[r²SCAN+rVV10] Tl4InTe3 (I4/mcm, no. 140): net magnetic moment = 0.00 μB per atom